Calculated properties

crystal, symmetry, theory, remark, cell volume (hexagonal axes) [Å³], number of atoms in the cell
CsAuF6 (cesium hexafluoroaurate), No. 148, r2SCAN meta-GGA, doubtful: two programs disagree under PBEsol, 427.3, 24